Calculated properties

r²SCAN+U run on MnBPO [Pmc21, no. 26] (remark: without LO-TO splitting) finished: highest zone-center phonon frequency = 945 cm-1
r2SCAN run on Zn2MnU [P21/m, no. 11] finished: density = 10.84 g/cm³, energy above competing phases = 47 meV/atom, cohesive energy = 3.00 eV/atom, states at Fermi level = 0.53 per eV per atom
r²SCAN with HSE06 band edges run on delafossite InAgO2 [R-3m, no. 166], indium on the silver site, chemical potential limit: equilibrium with host decomposition phases (remark: further charges may be stable) finished: formation energy with Fermi level at valence band top (charge +2) = 1.15 eV, formation energy with Fermi level at valence band top (charge +1) = 1.80 eV, formation energy with Fermi level at valence band top (charge 0) = 2.99 eV
LDA run on Nb5TaP6 [Amm2, no. 38], ε_biax = -2% in the (100) plane finished: density of states within about 0.4 eV of the Fermi level = 0.306 states/eV per atom, energy relative to the unstrained cell = 11.94 meV/atom, mean in-plane stress, positive in tension = -6.404 GPa
r²SCAN + SOC run on Ca6Ge2O [Fm-3m], holes (remark: The undoped crystal's own electrons and holes change the coefficient by 10 μV/K or more up to 10¹⁹ per cm³ at 600 K and up to 10²⁰ at 900 K, and the second set's often at heavier doping and lower temperature too. Those values, of which some even have their sign reversed, hang on the gap, and on giving electrons and holes the same relaxation time. r2SCAN usually makes a gap too narrow. HSE06 gives these bands a gap of 0.79 eV) finished: Seebeck coefficient at 300 K (doping 1e+18 per cm³) = 706 μV/K, Seebeck coefficient at 300 K (doping 1e+19 per cm³) = 508 μV/K, Seebeck coefficient at 300 K (doping 1e+20 per cm³) = 313 μV/K, Seebeck coefficient at 300 K (doping 1e+21 per cm³) = 133 μV/K
HISS run on rock-salt MnSe (remark: not the ground state) finished: theoretical band gap = 1.5 eV; vs measured: band gap 2.5 eV (NaCl type)
vdW-DF2 run on CdZn3Se3Te [R3m] finished: lowest optical phonon at the zone centre (negative if imaginary) = 45.07 cm⁻¹
MACE-MPA-0 (machine-learned potential) run on NiNbV2 [P4/mmm, no. 123] finished: bulk modulus = 171 GPa
PBE0, Reuss's bound, as under hydrostatic pressure run on rhombohedral Bi [R-3m] finished: bulk modulus = 27 GPa; vs measured: bulk modulus 31.5 GPa (298 K, isothermal)
G0W0+BSE run on WMoZrO8 [Cm, no. 8], uniaxially strained by +1.5% along [010] finished: binding energy of the lowest direct exciton = 0.889 eV, refractive index at 589 nm with excitons = 2.039
r²SCAN+rVV10 run on ordered FrI0.5Cl0.5 [R-3m, no. 166] finished: energy above hull = 60 meV/atom, density = 4.93 g/cm³, formation energy with spin-orbit coupling = -1.941 eV/atom
PBEsol run on Nb3W4Mo [P4/mmm] finished: volume = 16 Å³/atom